Computed values

TaFr2OF5 (I4mm)
functional: r2SCAN+rVV10
net moment per formula unit: 0.00 μB

VInNAs (P3m1)
functional: HSE06
remark: another spin order may be lower
total spin moment per formula unit: 1.34 μB

AlI2Cl5 (Pmn2_1)
functional: r2SCAN+rVV10
net moment: 0.00 μB/formula unit

TlPrTe2 (R-3m)
functional: r2SCAN+rVV10
remark: 4f moments left out
magnetic moment: 0.00 μB per formula unit

Bi12O16F5 (P-1)
functional: r2SCAN
magnetic moment per formula unit: 1.00 μB

CoRu3Hf4 (Pmmm)
functional: optPBE-vdW
total spin moment: 0.69 μB/formula unit

Cu2TiO5 (C2/m)
functional: r2SCAN
magnetic moment: 0.00 μB per formula unit

Ir3Y2Si4 (Cmce)
functional: r2SCAN
magnetic moment: 0.00 μB/formula unit

Mo2CuLi2O8 (P-1)
functional: PBE0
remark: another spin order may be lower
net magnetic moment per f.u.: 1.00 μ_B

Ni4Co3Fe2 (C2/m)
functional: PBEsol
net moment: 12.66 μB/formula unit

perovskite Ni3MgC
functional: r2SCAN+rVV10
total spin moment: 0.54 μB per formula unit

double perovskite WCdBa2O6 (Fm-3m)
functional: r2SCAN+U
total magnetic moment: 0.00 μB per formula unit

Na2SbOF5 (Pca2_1)
functional: r2SCAN+rVV10
total magnetic moment: 0.00 μB/formula unit

Cu2Ni4LaGe2 (Cmcm)
functional: r2SCAN
net magnetic moment: 0.00 μB per formula unit

SnHg2Dy2 (P4/mbm)
functional: r2SCAN
remark: 4f moments left out
total spin moment: 0.00 μB/formula unit

AuScGe (P6_3mc)
functional: r2SCAN
magnetic moment per formula unit: 0.00 μB